formula  symmetry  method  remark  net moment [μB per atom]
AgBaPuSe3  Cmcm, no. 63  r2SCAN+rVV10  -  0.83
F24H4NRhZn4Zr3  P1, no. 1  r2SCAN+rVV10  -  0.00
Al2NbVTe6  P-1  r2SCAN+rVV10  the magnetic order is undecided  0.00
As4HgIn4Se  R3m, no. 160  r2SCAN+rVV10  -  0.00
AlGa2Tc  P4_2/mnm, no. 136  r²SCAN  the magnetic order is undecided  0.20
Dy3Co3Cu  Cmcm  r²SCAN  4f moments left out  0.00
Al12La3O48SbSc7Y9  R3, no. 146  r²SCAN  -  0.00
Ca2Co2CuO5  Amm2, no. 38  HSE  doubtful: the cells may be in different spin or electronic states, so their differences needn't come from the stated change  0.30